Calculated properties

crystal & space group & functional & result \\
\hline
intermetallic RuCuTi2 & Fm-3m & r²SCAN & unit cell volume 230.7 Å³; number of atoms in the cell 16 \\
MgPr2GeO6 & P21/c & HSE06 & unit cell volume (20 atoms) 232.2 Å³ \\